Q: What does PET-OMat-S (machine-learned potential) give for monoclinic InMgAgSe3 in Cm?
A: The formation energy is -0.69 eV per atom.